Calculated properties

Within r2SCAN+rVV10, Bi<sub>2</sub>Ca<sub>2</sub>Te<sub>2</sub>S<sub>3</sub> [P-3m1, trigonal] is found to have a calculated band-gap energy of 1.53 eV. GaIrTiMg [F-43m, cubic] ([111] axis strained uniaxially by +1%) was studied in DFT-HSE06, where its calculated band-gap energy equals 1.61 eV. TmLa<sub>2</sub>Tl<sub>3</sub>S<sub>6</sub> [C2/m, monoclinic] was studied in DFT-HSE06 (remark: 4f levels left out), where its calculated band-gap energy equals 2.26 eV. PdSrTe [P-6m2, hexagonal] was studied in r2SCAN+rVV10, where its calculated band-gap energy equals 0.00 eV. VTi<sub>2</sub>SSe<sub>5</sub> [P3m1, trigonal] (shear strain of +3% between the [11-20] and [1-100] directions) was studied in HSE06+D3(BJ), where its calculated band-gap energy equals 0.00 eV. Within DFT-HSE06, a (100)-cut slab of Ca<sub>4</sub>Sr<sub>8</sub>Ba (around 7 Å in thickness, indices relative to the ordered structure's axes, outermost Ca exchanged for Li) is found to have a calculated band-gap energy of 0.00 eV. Within DFT-HSE06, AlMgSbTe [Pmn2<sub>1</sub>, orthorhombic] is found to have a calculated band-gap energy of 2.33 eV. Within DFT-HSE06, Tl<sub>4</sub>S<sub>3</sub> [P2<sub>1</sub>/c, monoclinic] is found to have a calculated band-gap energy of 1.36 eV. SnInCa<sub>4</sub>N<sub>2</sub> [Amm2, orthorhombic] was studied in DFT-r2SCAN, where its calculated band-gap energy equals 0.00 eV. LiBC [P6<sub>3</sub>/mmc, hexagonal] was studied in DFT-HSE06, where its calculated band-gap energy equals 1.61 eV. InNiSc<sub>2</sub> [P4/mmm, tetragonal] was studied in DFT-r2SCAN, where its calculated band-gap energy equals 0.00 eV. C<sub>2</sub>H<sub>14</sub>N<sub>2</sub>O<sub>6</sub>P<sub>2</sub> [P2<sub>1</sub>/c, monoclinic] was studied in DFT-HSE06, where its calculated band-gap energy equals 7.90 eV. SnGe<sub>11</sub> [C222, orthorhombic] (biaxially strained by -1% in the (010) plane) was studied in DFT-HSE06, where its calculated band-gap energy equals 0.50 eV. VNb<sub>2</sub>ZrN<sub>4</sub> [P2/m, monoclinic] (FM) was studied in TM, where its calculated band-gap energy equals 0.00 eV. Within r2SCAN+rVV10, MoRu<sub>2</sub>TiN<sub>4</sub> [P3m1, trigonal] is found to have a calculated band-gap energy of 0.00 eV. Within DFT-HSE06, Sc<sub>3</sub>S<sub>2</sub> [R-3m, rhombohedral] ([0001] axis strained uniaxially by +1.2%) is found to have a calculated band-gap energy of 0.00 eV. Within sX-LDA, AuMgBa [P4/nmm, tetragonal] is found to have a calculated band-gap energy of 0.00 eV. Cr<sub>2</sub>KTe<sub>4</sub> [P2/m, monoclinic] was studied in DFT-HSE06, where its calculated band-gap energy equals 0.00 eV. Within DFT-r2SCAN, Cu6Ga [R-3] is found to have a calculated band-gap energy of 0.00 eV. Within DFT-r2SCAN, Zn<sub>3</sub>Fe<sub>5</sub> [Pmm2, orthorhombic] is found to have a calculated band-gap energy of 0.00 eV. Within DFT (LDA), CuSb [P21/m] is found to have a calculated band-gap energy of 0.00 eV. A (0001)-oriented surface of Ni<sub>9</sub>Pt<sub>2</sub>Mn [P-3m1, trigonal] (d<sub>slab</sub> = 6.2 Å) was studied in PBEsol+DMFT, where its calculated band-gap energy equals 0.00 eV. 1T-MoS2 [P-3m1] was studied in DFT-HSE06, where its calculated band-gap energy equals 0.00 eV. Within DFT-HSE06, AcLa<sub>2</sub>Na<sub>3</sub>Se<sub>6</sub> [C2/m, monoclinic] is found to have a calculated band-gap energy of 2.89 eV.